First-principles data

At the DFT (PBEsol) level, fcc iridium [Fm-3m, no. 225] shows a unit cell volume of 56.18 Å³ and a number of atoms in the cell of 4.
According to SCAN, cubic perovskite potassium manganese fluoride [Pm-3m, no. 221] has a unit cell volume (Z = 1) of 72.45 Å³.
According to vdW-DF-C09, TiIr [Cmmm, no. 65] has a unit cell volume (8 atoms) of 117.2 Å³.
At the r2SCAN+rVV10 level, Hg2Si2Sb3P [C2, no. 5] shows a cell volume V of 437.4 Å³ and a number of atoms in the cell of 16.